Computed values

formula; symmetry; method; result
Mo4Co2C; Fd-3m; GGA-PBE; unit cell volume (112 atoms) 1431 Å³
LiTCB; P-43m; r²SCAN; "unit cell volume (Z = 1) 165.5 Å³; volume per atom 16.55 Å³"
B4Al3Sb4As3; R3m; GGA-PBEsol; unit cell volume (hexagonal axes, 42 atoms) 841.1 Å³
CaNiCrO9P2; Pnma; r2SCAN+U; unit cell volume (Z = 4) 663.6 Å³
ScInAl2O6; Pmc21; r²SCAN; "unit cell volume (20 atoms) 190.6 Å³; volume per atom 9.530 Å³"
GeSi2; I-4m2; r2SCAN+rVV10; "unit cell volume 249.4 Å³; number of atoms in the cell 12; volume per atom 20.78 Å³"
In2PBi; I-42d; PET-OMAD-S (machine-learned potential); unit cell volume (Z = 4) 493.5 Å³
TeO3; Cmcm; r2SCAN+rVV10; unit cell volume (Z = 4) 203.4 Å³
BaTbFe2O5; Pmma; r²SCAN; unit cell volume (Z = 2) 230.2 Å³
Ca3Mg; Fm-3m; GGA-PBE; unit cell volume (16 atoms) 574.4 Å³
Zr2CN; P4/mmm; GGA-PBE; "unit cell volume (4 atoms) 50.30 Å³; volume per atom 12.57 Å³"
AlCu2W; Fm-3m; MACE-MPA-0 (machine-learned potential); "unit cell volume 214.7 Å³; number of atoms in the cell 16"
Pb2Sb2O4ICl; Amm2; MS2; "unit cell volume 404.0 Å³; number of atoms in the cell 20"
UAsTe; P4/nmm; MACE-MPA-0 (machine-learned potential); "unit cell volume (6 atoms) 150.0 Å³; volume per atom 25.01 Å³"
tantalum(IV) carbide; P6_3mc; GGA-PBEsol; "unit cell volume 220.2 Å³; number of atoms in the cell 16"
dreyerite (bismuth vanadium tetraoxide); -; GGA-PBEsol; "unit cell volume 341.5 Å³; number of atoms in the cell 24"
palladium monosilicide; P4/nmm; GGA-PBEsol; "unit cell volume 55.91 Å³; number of formula units Z 2"
SrY2O4; Pnma; r²SCAN; "unit cell volume 409.4 Å³; number of formula units Z 4"
ordered HgSe0.5S0.5; P-4m2; SCAN+rVV10; unit cell volume (4 atoms) 108.6 Å³
Mg3Rb2GeP4; C222; r2SCAN+rVV10; "unit cell volume 503.4 Å³; number of atoms in the cell 20"
Al2SbAs; P-4m2; GGA-PBEsol; "unit cell volume 104.0 Å³; number of formula units Z 1"
GaCd2CuTe2S2; C2; GGA-PBEsol; "unit cell volume (Z = 2) 408.0 Å³; volume per atom 25.50 Å³"
NbTaCu6Se8; F-43m; HSE; "unit cell volume 1521 Å³; number of formula units Z 4"
rubidium metaborate; R-3c; BEEF-vdW; "unit cell volume (hexagonal axes) 1249 Å³; number of formula units Z 18"